Q: What does r²SCAN+rVV10 give for La$_6$P$_2$SBr$_3$ (space group C2/m)?
A: The ΔE$_{hull}$ is 4 meV atom⁻¹, the cohesive energy (E$_{coh}$) is 5.24 eV atom⁻¹, the density of states at the Fermi energy is 0.47 per eV per atom, the Sommerfeld constant without mass enhancement is 13.2 mJ/(mol K²) and the ρ$_{calc}$ is 5.77 g cm⁻³.